Calculations on interstitial F in bixbyite In2O3 in Ia-3 with PBE0 (remark: F_i can rearrange into a lower defect) yield a transition level above valence band (0/-1) of 1.37 eV.
With r2SCAN meta-GGA, we obtain for Y on Al's site in amorphous Al2O3 (mean over sites) (remark: the same calculation in HSE06 failed its lab check; a learned potential made the glass) a transition level above valence band (+1/0) of 0.04 eV and a transition level above valence band (0/-1) of 4.60 eV.
With HSE06 hybrid DFT, we obtain for Be on C's site next to Be on C's site in C in Fd-3m a transition level above valence band (+1/0) of 0.19 eV, a transition level below conduction band (+1/0) of 5.12 eV, a transition level above valence band (0/-1) of 1.22 eV, a transition level below conduction band (0/-1) of 4.09 eV, a transition level above valence band (-1/-2) of 1.72 eV and a transition level below conduction band (-1/-2) of 3.59 eV.
Calculations on the hydrogen interstitial in PbTiO$_3$ in C2/c with r2SCAN with HSE06 band edges yield a transition level above valence band (+1/-1) of 3.02 eV and a transition level below conduction band (+1/-1) of 0.83 eV.